ordered CdS₀.₅Se₀.₅ (space group P4̄m2) | DFT-PBEsol | lowest zone-center optical phonon frequency (negative if imaginary) 48.24 cm⁻¹ | direction-averaged lattice contribution to the thermal conductivity at 300 K 9.133 W m-1 K-1 | κL (⊥ c, 300 K) 9.470 W m-1 K-1 | directionally averaged lattice thermal conductivity at 300 K without isotope scattering 9.400 W m-1 K-1
V₂Be₃B (vanadium beryllium boride) (space group P6₃/mmc) | DFT-r2SCAN | maximum zone-center phonon frequency without the nonanalytic correction 834 cm⁻¹ | min. optical phonon freq. 239 cm⁻¹ | root-mean-square vibrational frequency 478 cm⁻¹
InGaAlP₃ (indium gallium aluminum phosphide) (space group P3m1), +0.8% uniaxial strain along [0001] | DFT-PBEsol | lowest zone-center optical phonon frequency (negative if imaginary) 57.95 cm⁻¹ | direction-averaged lattice contribution to the thermal conductivity at 300 K 32.21 W m-1 K-1 | κL (⊥ c, 300 K) 36.85 W m-1 K-1 | lattice contribution to the c-axis thermal conductivity at 300 K 22.94 W m-1 K-1 | directionally averaged lattice thermal conductivity at 300 K without isotope scattering 32.75 W m-1 K-1
ordered K₀.₂₅Li₀.₇₅Br (space group Pm3̄m) | DFT-PBEsol | crystallographic density Dx 3.165 g cm⁻³ | mean nearest-neighbour distance 2.920 Å | lattice constant a 5.839 Å | mean interatomic distance between lithium and its 6 nearest neighbouring atoms 2.920 Å | mean interatomic distance between potassium and its 6 nearest neighbouring atoms 2.920 Å
intermetallic Li₂CuSn (space group F4̄3m) | DFT-r2SCAN | formation energy from the elements -0.33 eV atom⁻¹
Tl₂Co₂Te₂Cl (space group Cmmm), double counting: following, kelvin: 600 | PBEsol+DMFT at 600 K | smaller of the magnetic-ion shares of the valence and conduction band edge states in DMFT, taken as 0 when no gap exists or a wide band sets it 0.0 %
Gd₃Ta₂N₆ (gadolinium tantalum nitride) (space group I4/mmm) | DFT-r2SCAN | net magnetization 0.00 μB/atom
Al2O3: the α-Al2O3(0001) surface with 2 Cl and 2 H added, and 1 O removed, structure ce1a24 | PBEsol | net change in energy since the start -0.78 eV
KLiAl₂Sb₂ (potassium lithium aluminum antimonide) (space group P6̄m2) | r2SCAN+rVV10 | crystallographic density Dx 3.53 g cm⁻³ | ΔE vs. competing phases 76 meV atom⁻¹ | atomization energy per atom 3.00 eV atom⁻¹
LiZn₂AlS₄ (lithium zinc aluminum sulfide) (space group I4̄) | a fit to the RPA's screening (on r2SCAN's bands) | screening wave vector 1.25 Å⁻¹
Li₁₁Co₇Mn₂O₂₀ (lithium cobalt manganese oxide) (space group P1̄) | r2SCAN+U | cell volume per atom 8.0 Å3/atom
CsGeF₃ (space group R3m) | DFT-r2SCAN | crystallographic density Dx 4.09 g cm⁻³ | atomization energy per atom 4.06 eV atom⁻¹
2H-SiC (space group P6₃mc), -2% biaxial strain in the (0001) plane | GW (G0W0@PBE) | computed electronic band gap 2.87 eV [measured: unstrained SiC (2H, P63mc): band gap = 3.33 eV]
ordered Mg₀.₅Zn₀.₅ (space group P6₃/mmc) | DFT-r2SCAN | crystallographic density Dx 4.23 g cm⁻³ | ΔE vs. competing phases 38 meV atom⁻¹ | atomization energy per atom 1.68 eV atom⁻¹ | total DOS at the Fermi energy 0.27 per eV per atom
BaSrTiO4 (space group I4mm) | r2SCAN+rVV10 | crystallographic density Dx 5.57 g cm⁻³ | ΔE vs. competing phases 12 meV atom⁻¹ | atomization energy per atom 6.29 eV atom⁻¹
IrPtNi₂Si₄ (iridium platinum nickel silicide) (space group Pm), -1% uniaxial strain along [001] | MACE-MPA-0 (machine-learned potential) | cell volume per atom 13.6 Å3/atom
Rb4HgAs2 (space group R-3m) | r2SCAN+rVV10 | shear modulus of elasticity 6.9 GPa | E 18 GPa
intermetallic Na₂PtIn (space group F4̄3m) | DFT-PBE | cell volume per atom 20.4 Å3/atom
HfTi3As2 (space group I4mm) | DFT-r2SCAN | crystallographic density Dx 7.86 g cm⁻³ | atomization energy per atom 5.31 eV atom⁻¹ | total DOS at the Fermi energy 0.50 per eV per atom
intermetallic MgRh₄Ir₄ (space group I4/mmm), wavelength: 633, thickness: 10 | DFT-PBEsol | lowest principal plasma energy 4.03 eV | intermediate-to-maximum principal plasma frequency ratio 0.77 | reflectance at 633 nm 74 % | −Re(ε)/Im(ε) at a wavelength of 633 nm 0.68 | CIE L* 88 | CIE a* 1
YNi2Si (space group Pnma) | DFT-r2SCAN | formation energy from the elements -0.71 eV atom⁻¹
LaCoC (lanthanum cobalt carbide) (space group P6₃/mmc) | DFT-r2SCAN | crystallographic density Dx 5.54 g cm⁻³ | ΔE vs. competing phases 103 meV atom⁻¹ | atomization energy per atom 5.54 eV atom⁻¹
NaBiCu₂Cl₆ (sodium bismuth copper chloride) (space group R3̄) | r2SCAN+rVV10 | crystallographic density Dx 3.92 g cm⁻³ | ΔE vs. competing phases 26 meV atom⁻¹ | atomization energy per atom 3.11 eV atom⁻¹
Pt3Sn/Re(0001) at +1.5% strain, 180 °C | RPBE energies in a Boltzmann average over cells with 0 to 3 CO | degree of surface coverage by CO 0.00 ML